Computed values

HSE06 + spin-orbit coupling run on TlSn2Br5 (thallium tin bromide) (No. 140), conduction electrons finished: Seebeck coefficient at 600 K (doping 1e+18 per cm³) = -573 μV/K, Seebeck coefficient at 600 K (doping 1e+19 per cm³) = -376 μV/K, Seebeck coefficient at 600 K (doping 1e+20 per cm³) = -188 μV/K, Seebeck coefficient at 600 K (doping 1e+21 per cm³) = -77 μV/K
HSE06 + spin-orbit coupling run on CuScZrSe4 (copper scandium zirconium selenide) (No. 74), conduction electrons finished: Seebeck coefficient at 600 K (doping 1e+18 per cm³) = -204 μV/K, Seebeck coefficient at 600 K (doping 1e+19 per cm³) = -221 μV/K, Seebeck coefficient at 600 K (doping 1e+20 per cm³) = -99 μV/K
r2SCAN + spin-orbit coupling run on Li2GeF6 (P42/mnm), electrons finished: Seebeck coefficient at 600 K (doping 1e+18 per cm³) = -561 μV/K, Seebeck coefficient at 600 K (doping 1e+19 per cm³) = -364 μV/K, Seebeck coefficient at 600 K (doping 1e+20 per cm³) = -178 μV/K, Seebeck coefficient at 600 K (doping 1e+21 per cm³) = -49 μV/K
HSE06 + spin-orbit coupling run on GeSiS4 (I-4), holes finished: Seebeck coefficient at 600 K (doping 1e+18 per cm³) = 787 μV/K, Seebeck coefficient at 600 K (doping 1e+19 per cm³) = 588 μV/K, Seebeck coefficient at 600 K (doping 1e+20 per cm³) = 392 μV/K, Seebeck coefficient at 600 K (doping 1e+21 per cm³) = 204 μV/K
HSE06 + spin-orbit coupling run on MgCd4S5 (magnesium cadmium sulfide) (No. 82), conduction electrons finished: Seebeck coefficient at 600 K (doping 1e+18 per cm³) = -380 μV/K, Seebeck coefficient at 600 K (doping 1e+19 per cm³) = -192 μV/K, Seebeck coefficient at 600 K (doping 1e+20 per cm³) = -61 μV/K
HSE06 + spin-orbit coupling run on SrCa5Se6 (C2/m), holes finished: Seebeck coefficient at 600 K (doping 1e+18 per cm³) = 575 μV/K, Seebeck coefficient at 600 K (doping 1e+19 per cm³) = 378 μV/K, Seebeck coefficient at 600 K (doping 1e+20 per cm³) = 191 μV/K, Seebeck coefficient at 600 K (doping 1e+21 per cm³) = 66 μV/K
HSE06 + spin-orbit coupling run on F1 Na1 O4 P1 Y1 (No. 12), p-type conduction (remark: The holes are so heavy that they may hop rather than move in bands, which the calculation assumes) finished: Seebeck coefficient at 600 K (doping 1e+18 per cm³) = 869 μV/K, Seebeck coefficient at 600 K (doping 1e+19 per cm³) = 670 μV/K, Seebeck coefficient at 600 K (doping 1e+20 per cm³) = 472 μV/K, Seebeck coefficient at 600 K (doping 1e+21 per cm³) = 274 μV/K
HSE06 + spin-orbit coupling run on KSnAs (P63mc), electrons finished: Seebeck coefficient at 600 K (doping 1e+18 per cm³) = -384 μV/K, Seebeck coefficient at 600 K (doping 1e+19 per cm³) = -236 μV/K, Seebeck coefficient at 600 K (doping 1e+20 per cm³) = -173 μV/K, Seebeck coefficient at 600 K (doping 1e+21 per cm³) = -73 μV/K
HSE06 + spin-orbit coupling run on SrTa2V2O11 (strontium tantalum vanadium oxide) (No. 8), conduction electrons finished: Seebeck coefficient at 600 K (doping 1e+18 per cm³) = -618 μV/K, Seebeck coefficient at 600 K (doping 1e+19 per cm³) = -421 μV/K, Seebeck coefficient at 600 K (doping 1e+20 per cm³) = -232 μV/K, Seebeck coefficient at 600 K (doping 1e+21 per cm³) = -105 μV/K
HSE06 + spin-orbit coupling run on C1 O3 Rb2 (No. 14), p-type conduction (remark: The holes are so heavy that they may hop rather than move in bands, which the calculation assumes) finished: Seebeck coefficient at 600 K (doping 1e+18 per cm³) = 816 μV/K, Seebeck coefficient at 600 K (doping 1e+19 per cm³) = 618 μV/K, Seebeck coefficient at 600 K (doping 1e+20 per cm³) = 419 μV/K, Seebeck coefficient at 600 K (doping 1e+21 per cm³) = 218 μV/K
r2SCAN + spin-orbit coupling run on tetragonal ZrO2, conduction electrons finished: Seebeck coefficient at 600 K (doping 1e+18 per cm³) = -588 μV/K, Seebeck coefficient at 600 K (doping 1e+19 per cm³) = -391 μV/K, Seebeck coefficient at 600 K (doping 1e+20 per cm³) = -205 μV/K, Seebeck coefficient at 600 K (doping 1e+21 per cm³) = -103 μV/K
r2SCAN + spin-orbit coupling run on Ba3Ga3TaSi2O14 (P321), electrons finished: Seebeck coefficient at 600 K (doping 1e+18 per cm³) = -567 μV/K, Seebeck coefficient at 600 K (doping 1e+19 per cm³) = -371 μV/K, Seebeck coefficient at 600 K (doping 1e+20 per cm³) = -191 μV/K, Seebeck coefficient at 600 K (doping 1e+21 per cm³) = -71 μV/K
r2SCAN + spin-orbit coupling run on Ag1 Bi2 Cl1 S3 (No. 11), p-type conduction (remark: The undoped crystal's own electrons and holes change the coefficient by 10 μV/K or more up to 10¹⁸ per cm³ at 600 K and up to 10¹⁹ at 900 K, and the second set's often at heavier doping and lower temperature too. Those values hang on the gap, and on giving electrons and holes the same relaxation time. r2SCAN usually makes a gap too narrow. HSE06 gives these bands a gap of 1.16 eV) finished: Seebeck coefficient at 600 K (doping 1e+18 per cm³) = 708 μV/K, Seebeck coefficient at 600 K (doping 1e+19 per cm³) = 520 μV/K, Seebeck coefficient at 600 K (doping 1e+20 per cm³) = 323 μV/K, Seebeck coefficient at 600 K (doping 1e+21 per cm³) = 131 μV/K
r2SCAN + spin-orbit coupling run on Zn3BeTe4 (zinc beryllium telluride) (No. 121), conduction electrons finished: Seebeck coefficient at 600 K (doping 1e+18 per cm³) = -600 μV/K, Seebeck coefficient at 600 K (doping 1e+19 per cm³) = -405 μV/K, Seebeck coefficient at 600 K (doping 1e+20 per cm³) = -231 μV/K, Seebeck coefficient at 600 K (doping 1e+21 per cm³) = -105 μV/K
HSE06 + spin-orbit coupling run on HfZrO4 (hafnium zirconium oxide) (No. 109), conduction electrons finished: Seebeck coefficient at 600 K (doping 1e+18 per cm³) = -784 μV/K, Seebeck coefficient at 600 K (doping 1e+19 per cm³) = -586 μV/K, Seebeck coefficient at 600 K (doping 1e+20 per cm³) = -388 μV/K, Seebeck coefficient at 600 K (doping 1e+21 per cm³) = -199 μV/K
r2SCAN + spin-orbit coupling run on BiCuSe2 (bismuth copper selenide) (No. 62), conduction electrons (remark: The undoped crystal's own electrons and holes change the coefficient by 10 μV/K or more up to 10¹⁹ per cm³ at 600 K and up to 10²⁰ at 900 K, and the second set's often at heavier doping and lower temperature too. Those values hang on the gap, and on giving electrons and holes the same relaxation time. r2SCAN usually makes a gap too narrow) finished: Seebeck coefficient at 600 K (doping 1e+18 per cm³) = -240 μV/K, Seebeck coefficient at 600 K (doping 1e+19 per cm³) = -378 μV/K, Seebeck coefficient at 600 K (doping 1e+20 per cm³) = -298 μV/K, Seebeck coefficient at 600 K (doping 1e+21 per cm³) = -128 μV/K